[r²SCAN+rVV10] C5N4 in R3c, rhombohedral: cell volume (hexagonal axes, 54 atoms) = 744.7 Å³
[DFT-r2SCAN] CsOsF6 in R-3m, rhombohedral: unit cell volume (hexagonal axes, Z = 3) = 447.0 Å³
[DFT-HSE06] MoPt3 in Pm-3m: cell volume (Z = 1) = 61.17 Å³
[DFT-PBEsol] Sn2GeSi5 in Cm: unit cell volume = 376.6 Å³, number of formula units Z = 2
[DFT-r2SCAN] BaCdSn in P-62m, hexagonal: cell volume V (Z = 3) = 292.9 Å³, volume per atom = 32.55 Å³
[vdW-DF2] wulfenite (PbMoO4) in I41/a: cell volume V = 395.6 Å³, number of atoms in the cell = 24
[DFT-PBE] KErTe2 in R-3m: volume of the conventional unit cell (hexagonal axes) = 426.7 Å³, number of formula units Z = 3
[BLYP] filled skutterudite CeFe4P12 in Im-3: volume of the unit cell (34 atoms) = 503.9 Å³
[DFT-r2SCAN] MnFeCo2 in P4/mmm, tetragonal: cell volume = 46.16 Å³, number of formula units Z = 1
[DFT-HSE06] TaMoNiAl in F-43m: unit cell volume (Z = 4) = 233.5 Å³, volume per atom = 14.60 Å³
[DFT-r2SCAN] Cs2PbHgO4 in C2, monoclinic: volume of the unit cell (Z = 2) = 351.4 Å³
[DFT-r2SCAN] Mn2FeIr5B2 in P4/mbm, tetragonal: conventional cell volume = 253.6 Å³, number of formula units Z = 2
[DFT-r2SCAN] ordered SrPdSb0.5As0.5 in C2/m, monoclinic: unit cell volume = 613.6 Å³, number of atoms in the cell = 24
[DFT-r2SCAN] KYOsH6 in F-43m, cubic: unit cell volume (36 atoms) = 391.0 Å³, volume per atom = 10.86 Å³
[DFT-PBE] ScBiSb2Se3Te3 in Pm, monoclinic: unit cell volume (10 atoms) = 320.2 Å³, volume per atom = 32.02 Å³
[DFT-PBEsol] Hf2TiNb2C2N3 in Imm2: unit cell volume (20 atoms) = 217.8 Å³